Simulation summary

BeTiO3 [R-3c]
functional: DFT-r2SCAN
bulk modulus under hydrostatic pressure: 232 GPa
highest vibration at Γ, without the longitudinal shift: 899 cm⁻¹